Computed values

formula & space group & method & B$_{0}$ [GPa] \\
\hline
Ba2LuAlO5 & P21/m & r2SCAN & 93 \\
La$_{2}$Ir$_{3}$Ga & R$\bar{3}$m, rhombohedral & r2SCAN & 152 \\
Cr5B6 & Cmmm & PBEsol & 320 \\
CaNb$_{3}$O$_{6}$ & Immm, orthorhombic & r2SCAN & 184 \\